Calculations on rhombohedral Mo2V2O11 (#166) with r2SCAN+rVV10 yield a Mo–O nearest-neighbor distance of 1.71 Å and a V–O nearest-neighbor distance of 1.79 Å.
Calculations on trigonal AuPtSc2Ge2 (#156) with r2SCAN meta-GGA yield a Pt–Ge nearest-neighbor distance of 2.54 Å, an Au–Ge nearest-neighbor distance of 2.58 Å, a Sc–Pt nearest-neighbor distance of 2.79 Å and a Sc–Ge nearest-neighbor distance of 2.83 Å.